Computed values

| crystal | space group | system | theory | remark | result |
|---|---|---|---|---|---|
| ordered In0.25Al0.75N | No. 8 | - | r²SCAN | - | bulk modulus K 191 GPa |
| C19H14F2O5 | No. 2 | - | r²SCAN+rVV10 | - | average partial charge on carbon by Bader partitioning 0.32 e; average partial charge on hydrogen by Bader partitioning 0.07 e; average partial charge on oxygen by Bader partitioning -1.15 e; average partial charge on fluorine by Bader partitioning -0.66 e |
| SrNiGe3 | No. 107 | - | r²SCAN | - | resistivity ρ_a at room temperature 18 micro-ohm cm; ρ_c(300 K) 28 micro-ohm cm |
| YbZn2 | Imma | - | r²SCAN | - | occupation n_5d per Yb atom 2.6; barycentre of the filled part of the Yb 5d band referenced to the Fermi energy -2.62 eV; occupation n_4f per Yb atom 13.7; barycentre of the filled part of the Yb 4f band referenced to the Fermi energy -0.37 eV; occupation n_3d per Zn atom 9.9; barycentre of the filled part of the Zn 3d band referenced to the Fermi energy -7.38 eV |
| CsCe2Cl6 | No. 162 | - | HSE | - | calculated lowest direct bandgap 0.86 eV |
| C18H48Ge5 | No. 146 | - | r²SCAN+rVV10 | - | centroid of the occupied H 1s PDOS (E_VBM = 0) -4.98 eV |
| ZrS | No. 129 | +1.5% (110) biaxial strain | r²SCAN | - | strain perpendicular to the (110) plane -0.477 % |
| MgZrPdAl | No. 216 | - | rev-vdW-DF2 | - | average DOS within approximately ±0.2 eV of the Fermi level 0.452 states/eV per atom; ⟨v_F⟩ 4.944 10⁵ m/s |
| Ca2HfRh5Si2 | No. 127 | - | r²SCAN | - | average partial charge on calcium by Bader partitioning 1.36 e; average partial charge on hafnium by Bader partitioning 1.62 e; average partial charge on rhodium by Bader partitioning -1.14 e; average partial charge on silicon by Bader partitioning 0.68 e |
| Ni2ZnAs2 | Pnnm | - | r²SCAN+rVV10 | - | cell volume per atom 14.4 Å3/atom |
| BeCoSi2O6 | No. 72 | - | HSE | - | highest Co on-site moment magnitude within atom-centered spheres 2.55 μB |
| ordered Mg0.5Cd0.5Te | No. 122 | Li substitutional on Cd (Li_Cd) | r²SCAN+rVV10 with HSE06 band edges | further charges may be stable | (1-/0) charge transition level above the VBM 0.37 eV; (1-/0) charge transition level below the CBM 2.08 eV |